Computed values

Within r²SCAN, Sc$_{2}$HfSi (P6$_{3}$/mmc) is found to have a density of 6.02 g/cm³, an energy above competing phases of 324 meV/atom, a cohesive energy of 5.01 eV/atom and a states at Fermi level of 0.54 per eV per atom. V$_{3}$Rh$_{4}$Pt (Pmma) was studied in r²SCAN, where its magnetic moment equals 0.00 μB/atom. Mg4RuBr4Cl6 (C2/m) was studied in HSE, where its calculated band gap equals 3.15 eV. Sr$_{2}$LiCuP$_{2}$ (Pmm2) (superlattice with a 1 + 1 repeat) was studied in WC, where its calculated band gap equals 0.00 eV.